Q: What does PET-MAD-S 1.6 (machine-learned potential) give for CdZnS2 (P3m1)?
A: The unit cell volume is 89.50 Å³, the number of formula units Z is 1 and the volume per atom is 22.37 Å³.

Q: What does r²SCAN+rVV10 give for CrSb7As24Te48 (Cm)?
A: The cell volume (160 atoms) is 4963 Å³.

Q: What does EAM (force field) give for Ta2Mo (Cmcm)?
A: The unit cell volume is 205.8 Å³ and the number of atoms in the cell is 12.

Task: estimate the PBEsol result for Li2BaSrSb2 (P-3m1).
Answer: volume of the unit cell 172.6 Å³, number of formula units Z 1 and volume per atom 28.77 Å³

Task: estimate the PBE+D3(BJ) result for AuGaTe2 (P-6m2).
Answer: unit cell volume 375.0 Å³, number of atoms in the cell 12 and volume per atom 31.25 Å³

Task: estimate the r2SCAN result for NaLiTeO4 (I-4).
Answer: unit cell volume 225.8 Å³ and number of formula units Z 2

Task: estimate the optPBE-vdW result for TiPt4 (I4/m).
Answer: unit cell volume 157.4 Å³ and number of formula units Z 2

Task: estimate the r²SCAN+D3(BJ)-ATM result for MgY2HfO6 (R-3).
Answer: unit cell volume (hexagonal axes) 371.7 Å³ and number of atoms in the cell 30

Task: estimate the r2SCAN result for spinel Co3Se4 (Fd-3m).
Answer: cell volume (56 atoms) 995.1 Å³

Task: estimate the PBEsol result for GaAl2B2As5 (R3m).
Answer: unit cell volume (hexagonal axes, Z = 3) 569.1 Å³

Q: What does r2SCAN give for Na2Pt(BO3)2 (R-3)?
A: The unit cell volume (hexagonal axes) is 337.3 Å³, the number of formula units Z is 3 and the volume per atom is 10.22 Å³.

Task: estimate the r²SCAN+D3(BJ)-ATM result for Cd2ZnSeTe2 (I-4m2).
Answer: conventional cell volume (12 atoms) 364.7 Å³

Task: estimate the r²SCAN+rVV10 result for Y6B7F6 (C2/m).
Answer: unit cell volume (38 atoms) 487.2 Å³

Task: estimate the PBE result for BaLaBi (I4/mmm).
Answer: cell volume 484.8 Å³, number of formula units Z 4 and volume per atom 40.40 Å³

Q: What does PBE give for LiAlS2 (Ibam)?
A: The unit cell volume is 374.9 Å³ and the number of formula units Z is 4.

Q: What does PET-OMat-S (machine-learned potential) give for PtAuNi2Si2 (P3m1)?
A: The unit cell volume (Z = 1) is 85.45 Å³.

Q: What does r2SCAN give for HfPd2Cd (Fm-3m)?
A: The cell volume V (16 atoms) is 275.8 Å³.

Task: estimate the MACE-MPA-0 (machine-learned potential) result for K2Li4SbAs (Pmm2).
Answer: conventional cell volume 205.7 Å³ and number of formula units Z 1

Task: estimate the LDA result for W2SiP (P4mm).
Answer: volume of the conventional unit cell 54.42 Å³, number of formula units Z 1 and volume per atom 13.61 Å³

Q: What does CHGNet 0.3.0 (machine-learned potential) give for Nb2NiPt (P2/m) (remark: doubtful: this method may have relaxed the cell to another structure than the given one)?
A: The volume of the conventional unit cell (8 atoms) is 127.0 Å³.

Q: What does r2SCAN give for SnZnO2 (C2/m)?
A: The conventional cell volume (Z = 4) is 213.6 Å³.

Q: What does PET-OMat-S (machine-learned potential) give for La2Li3AlSn4 (P-4m2)?
A: The cell volume is 234.7 Å³ and the number of formula units Z is 1.

Task: estimate the r²SCAN+rVV10 result for InGa3Se4 (P63mc).
Answer: unit cell volume 411.2 Å³ and number of formula units Z 2

Task: estimate the r²SCAN+rVV10 result for RbGeCl3 (P21/m).
Answer: cell volume V 295.6 Å³, number of atoms in the cell 10 and volume per atom 29.56 Å³